When C2H6N3O4PS in Cc, monoclinic is calculated with HSE06, the calculated smallest valence-to-conduction band separation at the same k-point is 4.94 eV and the calculated energy gap including spin-orbit interaction is 4.92 eV.